DFT results

Sr3Cu2O7 [I4/mmm] by r2SCAN meta-GGA → volume of the unit cell 293.8 Å³, number of formula units Z 2, volume per atom 12.24 Å³
C19H17BrO2 [P21] by r2SCAN+rVV10 → volume of the unit cell 763.6 Å³, number of atoms in the cell 78
Au2Ag3 [Immm] by r2SCAN meta-GGA → volume of the unit cell 173.9 Å³, number of atoms in the cell 10
KLaCrO3 [Imm2] by MACE-MPA-0 (machine-learned potential) (remark: not the ground state) → volume of the unit cell 188.5 Å³, number of atoms in the cell 12
Ta3Co8Be3 [Fm-3m] by r2SCAN meta-GGA → volume of the unit cell (112 atoms) 1276 Å³, volume per atom 11.39 Å³
Al2GaNP2 [P3m1] by PET-OMat-S (machine-learned potential) → volume of the unit cell (Z = 1) 105.9 Å³
LiBaNiF6 [Cc] by r2SCAN+U → volume of the unit cell (36 atoms) 515.5 Å³
rutile MgF2 [P42/mnm] by LAK → volume of the unit cell (6 atoms) 64.31 Å³
CsTl2CeF6 [P21/c] by r2SCAN+U → volume of the unit cell 456.4 Å³, number of atoms in the cell 20
EuF3 [Pnma] by DFT (PBEsol) → volume of the unit cell (16 atoms) 201.0 Å³
BaAc2Bi2S [P-3m1] by optB86b-vdW → volume of the unit cell (Z = 2) 448.2 Å³
Y2HfN3 [P-3m1] by r2SCAN meta-GGA → volume of the unit cell 80.51 Å³, number of formula units Z 1
In4PAs3 [I-42m] by WC → volume of the unit cell 445.6 Å³, number of formula units Z 2
Ba3SrSn4O12 [Pmm2] by DFT (PBEsol) → volume of the unit cell 276.9 Å³, number of atoms in the cell 20
Fe3Sn4 [C2/m] by r2SCAN meta-GGA → volume of the unit cell 266.6 Å³, number of atoms in the cell 14
Ti2NbMoSi4 [Pmm2] by PET-OMat-S (machine-learned potential) → volume of the unit cell 122.6 Å³, number of atoms in the cell 8
VCrB2 [Amm2] by TM → volume of the unit cell (8 atoms) 68.38 Å³
LaAuOS [P4/nmm] by DFT (PBEsol) → volume of the unit cell 142.4 Å³, number of formula units Z 2
Ca2Ti2S3O3 [Fmm2] by PET-OMat-S (machine-learned potential) → volume of the unit cell 656.3 Å³, number of atoms in the cell 40
Ti2RuNiP2 [I-42d] by r2SCAN meta-GGA → volume of the unit cell (Z = 4) 352.5 Å³, volume per atom 14.69 Å³
trigonal Se by DFT (PBEsol) (remark: doubtful: it relaxed to a cell whose proportions differ from the given one's by over 8%) → volume of the unit cell 71.61 Å³, number of atoms in the cell 3
CdO [P42/mnm] by PET-MAD-S 1.6 (machine-learned potential) → volume of the unit cell 135.4 Å³, number of atoms in the cell 8, volume per atom 16.92 Å³
Fe6AlTe3 [Cmcm] by r2SCAN meta-GGA → volume of the unit cell (Z = 4) 782.4 Å³
C6HBr2N3O6 [C2] by HSE06+D3(BJ) → volume of the unit cell (Z = 2) 515.8 Å³